CaY2OTe3 (No. 44) by r2SCAN+rVV10 -> cell volume V (14 atoms) 443.5 Å³